orthorhombic CuNiLa<sub>2</sub> [#38] was studied in PET-OMat-S (machine-learned potential), where its volume of the unit cell equals 191.5 Å³, its number of formula units Z equals 2 and its volume per atom equals 23.94 Å³.